Simulation summary

r2SCAN+SOC gives SrSc2NbO6 (space group R32) a unit cell volume (hexagonal axes, 30 atoms) of 382.3 Å³ and a volume per atom of 12.74 Å³.
PBEsol predicts that Ta4Nb3VW4Mo4 (space group Amm2) has a unit cell volume of 516.9 Å³, a number of atoms in the cell of 32 and a volume per atom of 16.15 Å³.
MACE-MPA-0 (machine-learned potential) gives Al4BAs3Sb2 (space group Cm) a unit cell volume of 468.7 Å³ and a number of formula units Z of 2.
r2SCAN predicts that ordered Ba0.125Sr0.375Ca0.5 (space group Immm) has a unit cell volume (16 atoms) of 811.8 Å³ and a volume per atom of 50.74 Å³.
r2SCAN predicts that SrCaPdSi3 (space group Fmmm) has a unit cell volume (Z = 8) of 1056 Å³.
PET-MAD-S 1.6+D3(BJ) (machine-learned potential) gives Sn3S5Te (space group P31m) a unit cell volume of 225.0 Å³ and a number of atoms in the cell of 9.
r2SCAN predicts that Ba3SrMg2Si4O14 (space group Cm) has a unit cell volume of 713.3 Å³, a number of formula units Z of 2 and a volume per atom of 14.86 Å³.
PBE gives ScTeCl (space group P63mc) a unit cell volume of 196.1 Å³, a number of formula units Z of 2 and a volume per atom of 32.69 Å³.
LDA gives paraguanajuatite (Bi2Se3) a unit cell volume (hexagonal axes) of 405.3 Å³ and a number of atoms in the cell of 15.
PBEsol gives CdMg2STe2 (space group C222) a unit cell volume (12 atoms) of 317.1 Å³.
rVV10 predicts that C6H11NO5 (space group P1) has a unit cell volume (Z = 1) of 185.7 Å³.
r2SCAN+U predicts that Be18Al3CrO24 (space group P-31m) has a unit cell volume of 341.3 Å³ and a number of formula units Z of 1.
optB88-vdW predicts that CdI2-type HfSe2 has a unit cell volume (3 atoms) of 77.19 Å³ and a volume per atom of 25.73 Å³.
r2SCAN gives Ba2UMnS6 (space group Fm-3m) a unit cell volume of 1001 Å³, a number of atoms in the cell of 40 and a volume per atom of 25.01 Å³.
LDA predicts that Heusler Ru2MnSi has a unit cell volume (16 atoms) of 195.4 Å³.
MACE-MPA-0 (machine-learned potential) gives TlYbS2 (space group P63/mmc) (remark: doubtful: it relaxed to a cell whose proportions differ from the given one's by over 8%) a unit cell volume of 194.6 Å³, a number of formula units Z of 2 and a volume per atom of 24.32 Å³.
HSE06 predicts that Ca2AlPN4 (space group P21/m) has a unit cell volume (16 atoms) of 183.7 Å³ and a volume per atom of 11.48 Å³.
PBEsol predicts that YScP2O8 (space group I-4m2) has a unit cell volume (Z = 2) of 268.5 Å³.
LDA gives NbFeP (space group Pnma) a unit cell volume (12 atoms) of 148.0 Å³.
MS2 gives WZnAl2 (space group I-4m2) a unit cell volume of 115.2 Å³ and a number of atoms in the cell of 8.
r2SCAN+rVV10 predicts that V5Ge3 (space group I4/mcm) has a unit cell volume of 438.4 Å³ and a number of atoms in the cell of 32.
PBE gives Cd2STe (space group P-4m2) a unit cell volume of 122.6 Å³, a number of formula units Z of 1 and a volume per atom of 30.64 Å³.
r2SCAN gives WTi5 (space group C2/m) a unit cell volume (12 atoms) of 202.7 Å³ and a volume per atom of 16.89 Å³.
r2SCAN+D3(BJ) predicts that ordered Hf0.5Ti0.5Se2 (space group C2/c) has a unit cell volume of 1130 Å³, a number of atoms in the cell of 48 and a volume per atom of 23.54 Å³.
r2SCAN+D4 gives CH2NCl5 (space group P21/m) a unit cell volume of 354.6 Å³ and a number of formula units Z of 2.
PBEsol predicts that PbHgS2 (space group P3m1) has a unit cell volume (Z = 3) of 274.1 Å³.
HISS gives TiNbMn4 (space group P-3m1) (remark: doubtful: the cells may be in different spin or electronic states, so their differences needn't come from the stated change) a unit cell volume (Z = 2) of 147.9 Å³ and a volume per atom of 12.33 Å³.
MACE-MPA-0+D3(BJ) (machine-learned potential) predicts that CdInAlO4 (space group R3m) has a unit cell volume (hexagonal axes) of 261.1 Å³ and a number of atoms in the cell of 21.
r2SCAN gives RbCuZnS2 (space group I4/m) a unit cell volume of 910.8 Å³, a number of atoms in the cell of 40 and a volume per atom of 22.77 Å³.
PBEsol gives LiSbS2 (space group C2/c) a unit cell volume (Z = 4) of 316.4 Å³.
MACE-MPA-0+D3(BJ) (machine-learned potential) gives CaZrO2I2 (space group P4mm) a unit cell volume of 132.6 Å³, a number of atoms in the cell of 6 and a volume per atom of 22.09 Å³.
PET-OMat-S (machine-learned potential) gives Ca4PBr5 (space group C2/m) a unit cell volume of 631.9 Å³ and a number of formula units Z of 2.